r²SCAN run on NiSn (space group P63/mmc) finished: ΔH_f = -0.2 eV per atom; vs experimental value: NiSn (phase not stated): formation enthalpy -62.7 kJ/mol (298 K)
r2SCANh run on niter (potassium nitrate) finished: ΔH_f = -1.0 eV per atom; vs experimental value: formation enthalpy -494.5 kJ/mol (niter, 298 K)
AM05 run on Au2SnGeAs2 (space group P1) (remark: doubtful: it includes the strain energy of another functional's geometry) finished: ΔH_f = -0.1 eV per atom
r²SCAN run on Y2Pd4Au3 (space group C2/m) finished: ΔH_f = -0.7 eV per atom
r²SCAN run on Mn11Pd21 (space group P4/mmm) finished: ΔH_f = -0.4 eV per atom
r²SCAN run on Sr2BiInO6 (space group P21/c) finished: ΔH_f = -2.2 eV per atom
HSE run on K2Li2ThS4 (space group C2/m) (remark: doubtful: it includes the strain energy of another functional's geometry) finished: ΔH_f = -1.7 eV per atom
r2SCAN+rVV10 run on CsTlAsH (space group P3m1) finished: ΔH_f = -0.3 eV per atom